First-principles data

ScCu<sub>3</sub>Ba<sub>4</sub>O<sub>9</sub> (#223) | r²SCAN | average Bader charge of Ba: 1.53 e | average Bader charge of Cu: 1.02 e | average Bader charge of Sc: 2.06 e | average Bader charge of O: -1.25 e
LuScLa<sub>2</sub>O<sub>6</sub> (#6) | MACE-MPA-0 (machine-learned potential) | atomic volume: 16.6 Å³ per atom